Crystal  Space group  System  Method  Remark  Result
GaAlSb2  #122  magnesium replacing aluminum  HSE06  -  charge-state transition level (-1/0) referenced to the VBM 0.02 eV; charge-state transition level (-1/0) under the CBM 1.39 eV
K2Ag4S3  #12  cadmium replacing silver, site 4i at 0.09 0 0.01  r2SCAN with HSE06 band edges  -  charge-state transition level (0/+1) referenced to the VBM 0.86 eV; charge-state transition level (0/+1) under the CBM 0.02 eV
BiTeO4  #5  sulfur replacing oxygen, site 4c at 0.1 0.3 0.36  HSE06  -  charge-state transition level (0/+4) referenced to the VBM 1.70 eV; charge-state transition level (0/+4) under the CBM 2.05 eV
ZB gallium(III) arsenide  -  arsenic-site vacancy complexed with tin replacing gallium  HSE06  Sn_Ga–v_As can rearrange into a lower defect  charge-state transition level (0/+2) referenced to the VBM 0.63 eV; charge-state transition level (0/+2) under the CBM 0.72 eV
Sr2CaBN3  #123  silicon replacing boron  HSE06  further charges may be stable  charge-state transition level (-1/0) referenced to the VBM 0.34 eV; charge-state transition level (-1/0) under the CBM 1.35 eV; charge-state transition level (-2/-1) referenced to the VBM 1.67 eV; charge-state transition level (-2/-1) under the CBM 0.03 eV
barium yttrium tantalate  #225  oxygen-site vacancy  DD-RSH-CAM  further charges may be stable; The perfect crystal gains by a distortion that a defect or a carrier set off in another calculation, so it is probably unstable at 0 K, and these numbers are for the undistorted form  charge-state transition level (+1/+2) referenced to the VBM 4.11 eV; charge-state transition level (+1/+2) under the CBM 2.11 eV; charge-state transition level (0/+1) referenced to the VBM 4.98 eV; charge-state transition level (0/+1) under the CBM 1.24 eV
amorphous SnO2  -  C on O's site, mean over sites  HSE06  this method failed its lab check; a learned potential made the glass; only 2 of 6 sites gave a value  charge-state transition level (-2/0) referenced to the VBM 3.51 eV; charge-state transition level (-2/0) under the CBM -1.27 eV
double perovskite tricalcium tellurate  -  oxygen self-interstitial  HSE06  further charges may be stable  charge-state transition level (0/+2) referenced to the VBM 0.70 eV; charge-state transition level (0/+2) under the CBM 4.75 eV; charge-state transition level (-2/0) referenced to the VBM 3.64 eV; charge-state transition level (-2/0) under the CBM 1.81 eV
diamond cubic elemental silicon  -  carbon interstitial complexed with a zinc substitutional  HSE06  Zn_Si–C_i(+1) can rearrange into a lower defect; Zn_Si–C_i(+1) has rearranged away from the named sites; the host may rearrange around Zn_Si–C_i(+1); Zn_Si–C_i(0) can rearrange into a lower defect; Zn_Si–C_i(0) has rearranged away from the named sites; the host may rearrange around Zn_Si–C_i(0); Zn_Si–C_i can rearrange into a lower defect  charge-state transition level (0/+1) referenced to the VBM 0.35 eV; charge-state transition level (0/+1) under the CBM 0.80 eV
CsTa3O6(SeO3)2  #164  carbon replacing oxygen, site 6i at 0.49 0.51 0.82  r2SCAN with HSE06 band edges  further charges may be stable  charge-state transition level (+2/+4) referenced to the VBM 2.55 eV; charge-state transition level (+2/+4) under the CBM 1.59 eV; charge-state transition level (-2/+2) referenced to the VBM 3.27 eV; charge-state transition level (-2/+2) under the CBM 0.88 eV
indium antimonate  #14  antimony self-interstitial  HSE06  further charges may be stable  charge-state transition level (+2/+3) referenced to the VBM 2.53 eV; charge-state transition level (+2/+3) under the CBM 0.21 eV; charge-state transition level (+1/+2) referenced to the VBM 2.64 eV; charge-state transition level (+1/+2) under the CBM 0.10 eV
Cu6SnWSe8  #216  hydrogen interstitial  r2SCAN with HSE06 band edges  -  charge-state transition level (-1/+1) referenced to the VBM 0.91 eV; charge-state transition level (-1/+1) under the CBM 0.14 eV
β-tellurium(VI) oxide  -  sulfur replacing oxygen  r2SCAN with HSE06 band edges  further charges may be stable  charge-state transition level (+2/+3) referenced to the VBM 1.56 eV; charge-state transition level (+2/+3) under the CBM 1.37 eV; charge-state transition level (0/+2) referenced to the VBM 2.47 eV
hafnium dioxide  #29  oxygen-site vacancy complexed with yttrium replacing hafnium  r²SCAN  -  charge-state transition level (+1/+2) referenced to the VBM -0.29 eV; charge-state transition level (0/+1) referenced to the VBM 3.07 eV; charge-state transition level (-1/0) referenced to the VBM 3.66 eV; charge-state transition level (-3/-1) referenced to the VBM 4.65 eV
B-tantalum(V) oxide  -  molybdenum interstitial  r2SCAN with HSE06 band edges  -  charge-state transition level (+5/+6) referenced to the VBM 2.00 eV; charge-state transition level (+5/+6) under the CBM 2.69 eV; charge-state transition level (+2/+3) referenced to the VBM 3.30 eV; charge-state transition level (+2/+3) under the CBM 1.40 eV; charge-state transition level (+1/+2) referenced to the VBM 3.35 eV; charge-state transition level (+1/+2) under the CBM 1.35 eV
wurtzite GaN  P63mc  C on Ga's site next to Si on Ga's site  HSE06  -  charge-state transition level (+1/+2) referenced to the VBM 2.56 eV; charge-state transition level (+1/+2) under the CBM 0.63 eV
a-Al–Hf–O (25 at.% Al, 12.5 at.% Hf and 62.5 at.% O)  -  selenium replacing oxygen, mean over sites  r²SCAN  the same calculation in HSE06 failed its lab check; a learned potential made the glass  charge-state transition level (+1/+2) referenced to the VBM 1.48 eV; charge-state transition level (0/+1) referenced to the VBM 1.34 eV; charge-state transition level (-1/0) referenced to the VBM 4.15 eV; charge-state transition level (0/+2) referenced to the VBM 1.41 eV
Li5TaO5  C2/m  Ta on Li's site, site 4i at 0.29 0 0.15  HSE06  further charges may be stable  charge-state transition level (+3/+4) referenced to the VBM 3.29 eV; charge-state transition level (+3/+4) under the CBM 2.07 eV; charge-state transition level (+2/+3) referenced to the VBM 3.97 eV; charge-state transition level (+2/+3) under the CBM 1.39 eV; charge-state transition level (0/+2) referenced to the VBM 4.27 eV; charge-state transition level (0/+2) under the CBM 1.10 eV
MgCd3Se4  #215  hydrogen interstitial  DD-RSH-CAM  -  charge-state transition level (-1/+1) referenced to the VBM 2.20 eV; charge-state transition level (-1/+1) under the CBM 0.43 eV
hexagonal gallium sesquisulfide  -  gallium-site vacancy, site 6a at 0.01 0.33 0  r2SCAN with HSE06 band edges  further charges may be stable  charge-state transition level (-3/-2) referenced to the VBM 2.06 eV; charge-state transition level (-3/-2) under the CBM 0.87 eV
Y3BiO7  #2  magnesium replacing yttrium, site 2i at 0.46 0.99 0.25  HSE06  -  charge-state transition level (-1/+1) referenced to the VBM 0.95 eV; charge-state transition level (-1/+1) under the CBM 2.10 eV
ZrTiS4  #12  titanium-site vacancy  r2SCAN+rVV10 with HSE06 band edges  further charges may be stable  charge-state transition level (0/+2) referenced to the VBM 0.41 eV; charge-state transition level (0/+2) under the CBM 0.71 eV; charge-state transition level (-2/0) referenced to the VBM 0.68 eV; charge-state transition level (-2/0) under the CBM 0.44 eV; charge-state transition level (-4/-2) referenced to the VBM 0.78 eV; charge-state transition level (-4/-2) under the CBM 0.34 eV
SrBe2N2  #140  silicon replacing nitrogen  r2SCAN with HSE06 band edges  -  charge-state transition level (-1/0) referenced to the VBM 2.42 eV; charge-state transition level (-1/0) under the CBM 0.65 eV
Zr3N4  Pnma  Al on Zr's site, site 4c at 0.07 0.25 0.12  DD-RSH-CAM  -  charge-state transition level (-1/+3) referenced to the VBM 0.44 eV; charge-state transition level (-1/+3) under the CBM 1.52 eV
cubic yttrium(III) oxide  -  germanium replacing yttrium complexed with fluorine replacing oxygen  PBE0  some electrons of F_O–Ge_Y(-4) may be the host's own; the host may rearrange around F_O–Ge_Y(-4)  charge-state transition level (-4/-2) referenced to the VBM 5.90 eV
La(CN2)Cl  P21/m  Cl vacancy  DD-RSH-CAM  -  charge-state transition level (0/+1) referenced to the VBM 4.34 eV; charge-state transition level (0/+1) under the CBM 1.22 eV; charge-state transition level (-1/0) referenced to the VBM 4.91 eV; charge-state transition level (-1/0) under the CBM 0.65 eV
Cu2Ga2Te3S  C2  Ga on Cu's site  r2SCAN+rVV10 with HSE06 band edges  further charges may be stable  charge-state transition level (0/+2) referenced to the VBM 0.84 eV; charge-state transition level (0/+2) under the CBM 0.64 eV
palladium monoselenide  #135  selenium self-interstitial  r2SCAN with HSE06 band edges  further charges may be stable  charge-state transition level (0/+1) referenced to the VBM 0.90 eV; charge-state transition level (0/+1) under the CBM 0.01 eV
LiAlSi2O6  C2/c  Al on Li's site  HSE06  -  charge-state transition level (+1/+2) referenced to the VBM 5.34 eV; charge-state transition level (+1/+2) under the CBM 2.20 eV; charge-state transition level (0/+1) referenced to the VBM 5.52 eV; charge-state transition level (0/+1) under the CBM 2.02 eV; charge-state transition level (-2/0) referenced to the VBM 6.34 eV; charge-state transition level (-2/0) under the CBM 1.20 eV
bismuth copper selenium oxide  #129  copper antisite on the bismuth site  r2SCAN with HSE06 band edges  further charges may be stable  charge-state transition level (-2/-1) referenced to the VBM 0.76 eV; charge-state transition level (-2/-1) under the CBM 0.37 eV
Ge(SeO3)2  #14  gallium replacing germanium  r2SCAN with HSE06 band edges  -  charge-state transition level (-1/0) referenced to the VBM 1.38 eV; charge-state transition level (-1/0) under the CBM 4.45 eV
Nb2O2(SO4)3  #33  niobium self-interstitial  HSE06  -  charge-state transition level (+4/+5) referenced to the VBM 1.52 eV; charge-state transition level (+4/+5) under the CBM 3.23 eV; charge-state transition level (+3/+4) referenced to the VBM 2.24 eV; charge-state transition level (+3/+4) under the CBM 2.51 eV; charge-state transition level (+2/+3) referenced to the VBM 2.56 eV; charge-state transition level (+2/+3) under the CBM 2.19 eV